| Formula | Symmetry | Case | Method | Remark | Result |
|---|---|---|---|---|---|
| Ag$_{5}$SeTe$_{2}$ | C2/c | +2.4% biaxial strain in the (001) plane, other dimensions held | LDA | doubtful: the average over energy may be far from the value at the Fermi level itself, and can even change the other way | mean density of states in a window of roughly ±0.4 eV centred on E$_{F}$ 0.406 states/eV per atom |
| Al$_{4}$Co$_{2}$HfSc | Amm2 | Co 2p XPS peak, reference: CoTe2, in space group 164 | r2SCAN | - | binding energy relative to the Fermi level 777.86 eV; core-level shift -0.20 eV; initial-state component of the XPS chemical shift -0.10 eV; final-state contribution to the CLS -0.10 eV |
| rock-salt scandium monoselenide | - | spin-orbit: if heavy | isotropic Eliashberg theory in r²SCAN | - | r2SCAN-based isotropic Migdal–Eliashberg critical temperature corrected for spin-orbit interaction where applicable 10.1 K |
| SnGeO4 | Pmmm | (100) surface, 7.6 Å film | mTASK | - | surface electron affinity 4.80 eV |